Calculated properties

r2SCAN with spin–orbit coupling run on Rb2 Se1 Te3 Y2 (space group P3m1) finished: valence spin splitting = 0.00 meV, conduction spin splitting = 0.00 meV
r2SCAN+U run on As1 Co1 H1 O5 Sr1 (space group P2_12_12_1) finished: bulk over shear modulus = 1.98, longitudinal sound speed = 5.61 km/s, transverse sound speed = 3.08 km/s, mean sound speed = 3.43 km/s, Debye temperature = 449 K, minimum lattice thermal conductivity = 1.3 W/(m K)
r2SCAN+U run on Cs1 Fe1 O12 P4 (space group P2_1) finished: magnetic moment = 0.0 μB per atom
r2SCAN+U run on SrCu(SO4)2 (space group P-1) finished: Neel temperature = 0.66 K, mean field temperature = 2.3 K, Curie Weiss temperature = -2.1 K, magnon bandwidth = 1.2 meV, fastest magnon speed = 0.80 km/s
r2SCAN meta-GGA run on Ba1 Pd2 Pt1 (space group R-3m) finished: interband ε2 (0.5 eV) = 38, interband ε2 (0.75 eV) = 28, interband ε2 (1 eV) = 37, interband ε2 (1.25 eV) = 32, interband ε2 (1.5 eV) = 29, interband ε2 (2 eV) = 20
r2SCAN meta-GGA run on N2 S1 Y3 (space group P6_3/mmc) finished: daylight through a 10 nm film = 81 %, width of hyperbolic range = 0.85 eV, mean interband ε2 from 800 to 2500 nm = 7.9
HSE06 with spin–orbit coupling run on O4 Ti1 Zn2 (space group Imma), conduction-band electrons finished: Seebeck coefficient at 300 K (doping 1e+18 per cm³) = -501 μV/K, Seebeck coefficient at 300 K (doping 1e+19 per cm³) = -306 μV/K, Seebeck coefficient at 300 K (doping 1e+20 per cm³) = -134 μV/K, Seebeck coefficient at 300 K (doping 1e+21 per cm³) = -53 μV/K
r2SCAN meta-GGA run on MgAg2Ga (space group P4/mmm) finished: nearest neighbours (Ag–Ga) = 2.82 Å, nearest neighbours (Mg–Ag) = 2.84 Å
r2SCAN+rVV10 run on C13H18BrNO (space group P2_1) finished: formation energy = -0.1 eV per atom
HSE06 with spin–orbit coupling run on Ag2 Hg1 S3 Sn1 Te1 (space group Cm) finished: undoped Seebeck coefficient with scattering by density of states (600 K) = -526 μV/K, undoped Seebeck coefficient with scattering by density of states (900 K) = -340 μV/K
r2SCAN meta-GGA run on Au2 Cu1 P1 S4 (space group P1) finished: largest shear thickness coupling k2 = 6.8 %, largest clamped film e31f = 0.33 C/m², largest harvesting figure = 1.2 GPa
HSE06 hybrid DFT run on Zn2AlO2N (space group Cmc21), O on N's site finished: transition level above valence band (+1/0) = 3.26 eV, transition level below conduction band (+1/0) = 0.05 eV